MoCu₃Co₂ (P6̄m2) by vdW-DF-C09 (remark: another spin order may be lower) -> total magnetic moment 3.27 μB per formula unit
Zr₅Cr₅P₅H₃ (Pmmn) by DFT-r2SCAN -> total magnetic moment 0.00 μB per formula unit
EuPt₂ (Fd3̄m) by DFT-PBEsol -> total magnetic moment 6.82 μB per formula unit
CuWO₃ (C2/m) by DFT-r2SCAN -> total magnetic moment 0.00 μB per formula unit